DFT results

MgBeCdSe3 (Cc) was studied in r2SCAN, where its conventional cell volume (24 atoms) equals 564.6 Å³ and its volume per atom equals 23.53 Å³.
Sr₃PBr₃ (Pm3̄m) was studied in PBEsol, where its unit cell volume equals 230.1 Å³ and its number of atoms in the cell equals 7.
Ta₃Cr₂ (I4/mmm) was studied in r2SCAN, where its conventional cell volume equals 153.3 Å³ and its number of atoms in the cell equals 10.
In2PAs (P3m1) was studied in PBE, where its volume of the unit cell equals 112.0 Å³, its number of formula units Z equals 1 and its volume per atom equals 28.01 Å³.
Within PET-MAD-S 1.6 (machine-learned potential), Sn3Zn2SeSTe3 (Cm) is found to have a conventional cell volume of 618.8 Å³ and a number of atoms in the cell of 20.
demicheleite-(Br) (BiSBr) (Pnma) was studied in r2SCAN+D4, where its unit cell volume equals 332.8 Å³ and its number of formula units Z equals 4.
RbLiIBr (R3m) was studied in SevenNet-l3i5+D3(BJ) (machine-learned potential), where its unit cell volume (hexagonal axes, 12 atoms) equals 387.1 Å³.
ErTi2Fe3Ge3 (Ima2) was studied in PBE, where its cell volume V (Z = 4) equals 537.1 Å³ and its volume per atom equals 14.92 Å³.
Cs₄Zn₇Ga₃Sb₁₃ (R3c) was studied in r2SCAN, where its unit cell volume (hexagonal axes, Z = 6) equals 4857 Å³.
Within HSE06, AgCuAl2Te4 (I-42m) is found to have a volume of the conventional unit cell (16 atoms) of 466.1 Å³.
Sr₂TiMnO₆ (P4/mmm) was studied in LDA (remark: not the ground state), where its volume of the conventional unit cell equals 110.2 Å³ and its number of atoms in the cell equals 10.
Within PBEsol, Co₂RuPd (P2₁/m) is found to have a cell volume of 98.79 Å³ and a number of formula units Z of 2.
Within r2SCAN+rVV10, Bi₄As₂Te₃ (P3̄m1) is found to have a unit-cell volume of 280.4 Å³, a number of atoms in the cell of 9 and a volume per atom of 31.16 Å³.
Within r2SCAN, MgZrRh (P4/nmm) is found to have a unit cell volume (Z = 2) of 109.2 Å³.
Within PBE, Ca₃Zn₆As₃BiP₂ (P31m) is found to have a unit cell volume (Z = 1) of 326.7 Å³.
MnPd (P4/mmm) was studied in OFR2, where its cell volume V equals 28.48 Å³ and its number of formula units Z equals 1.
Sr₂Bi₃ (C2/m) was studied in r2SCAN, where its unit-cell volume equals 357.2 Å³ and its number of atoms in the cell equals 10.
Ni₂PdCuSn₄ (P2/m) was studied in SevenNet-l3i5 (machine-learned potential), where its unit cell volume equals 149.3 Å³ and its number of formula units Z equals 1.
tetragonal Nb₅Ge₃ was studied in HSEsol, where its unit cell volume (32 atoms) equals 520.7 Å³.
SrGeTeS6 (P312) was studied in PBE, where its cell volume V equals 229.8 Å³ and its number of atoms in the cell equals 9.
Na₂Au₃Tl₂ (P6/mmm) was studied in r2SCAN, where its unit cell volume (7 atoms) equals 161.5 Å³.
Within r2SCAN+rVV10, C₁₆H₁₂N₆O₂ (P2₁/c) is found to have a unit cell volume (72 atoms) of 677.5 Å³.
Within HSE06, Co2RuAl3 (P4/mmm) is found to have a unit cell volume (Z = 1) of 71.30 Å³.
ZrFe4Ga8 (I4/mmm) was studied in r2SCAN, where its conventional cell volume (Z = 2) equals 372.3 Å³.
ZrPS (P4/nmm) was studied in MACE-MPA-0 (machine-learned potential), where its cell volume equals 99.87 Å³ and its number of formula units Z equals 2.
Within PBE, PbSnO2S (P4/mmm) is found to have a unit cell volume of 87.82 Å³ and a number of atoms in the cell of 5.
Within MACE-MPA-0 (machine-learned potential), Sr₂HfTiO₆ (P4/mmm) is found to have a cell volume of 132.8 Å³, a number of formula units Z of 1 and a volume per atom of 13.28 Å³.
Sr₂Ni₃ (Cmce) was studied in SevenNet-l3i5 (machine-learned potential), where its unit-cell volume equals 413.5 Å³ and its number of atoms in the cell equals 20.
Within PET-OMat-S (machine-learned potential), Sc5SiTe4 (I4/m) is found to have a unit-cell volume of 496.2 Å³, a number of formula units Z of 2 and a volume per atom of 24.81 Å³.
Within r2SCAN, In₃Al₂Sb₂As₃ (R3m) is found to have a cell volume V (hexagonal axes) of 863.6 Å³ and a number of formula units Z of 3.
Within r2SCAN, SrAlSn (P3m1) is found to have a volume of the unit cell of 88.02 Å³ and a number of formula units Z of 1.
USi₂ (I4₁/amd) was studied in r2SCAN+SOC, where its unit cell volume equals 211.4 Å³, its number of formula units Z equals 4 and its volume per atom equals 17.62 Å³.